Computed values

K₄EuP₂S₈ (space group Ibam, #72) by r²SCAN+rVV10 → mean phonon frequency (K) 102 cm-1, mean phonon frequency (Eu) 81 cm-1, mean phonon frequency (P) 413 cm-1, mean phonon frequency (S) 223 cm-1
YNbRh₂Bi₂ (space group Pmn2₁, #31) by r²SCAN → mean phonon frequency (Y) 158 cm-1, mean phonon frequency (Nb) 171 cm-1, mean phonon frequency (Rh) 156 cm-1, mean phonon frequency (Bi) 106 cm-1